[PET-OMat-S (machine-learned potential)] MgAgAs-type NiLuSb: unit cell volume = 244.8 Å³, number of formula units Z = 4
[OFR2] SnZn7 [Fm-3m]: unit cell volume = 507.0 Å³, number of formula units Z = 4
[r²SCAN+U] Ba2CaYCo8O14 [P1]: unit cell volume (Z = 1) = 354.6 Å³
[r²SCAN+SOC] TaYSb [P4/nmm]: unit cell volume = 139.0 Å³, number of formula units Z = 2
[optB88-vdW] ScBS3 [C2/m]: unit cell volume = 330.9 Å³, number of atoms in the cell = 20, volume per atom = 16.54 Å³
[LDA] B4N2PAs [P3m1]: unit cell volume = 71.82 Å³, number of atoms in the cell = 8, volume per atom = 8.977 Å³
[GGA-PBEsol] MnTe [Cmcm] (remark: doubtful): unit cell volume = 170.0 Å³, number of atoms in the cell = 8
[SevenNet-l3i5 (machine-learned potential)] WGeSi [I4mm]: unit cell volume (Z = 2) = 86.98 Å³, volume per atom = 14.50 Å³
[rVV10] Mo2TaS5Se [P3m1]: unit cell volume = 174.1 Å³, number of formula units Z = 1, volume per atom = 19.34 Å³
[vdW-DF] CaSi2 [Fm-3m]: unit cell volume (12 atoms) = 311.0 Å³, volume per atom = 25.92 Å³
[r²SCAN] PbHfB [P-3m1]: unit cell volume (6 atoms) = 109.6 Å³
[GGA-PBEsol] Mn2CoAuAl4 [Pmmm]: unit cell volume = 104.7 Å³, number of atoms in the cell = 8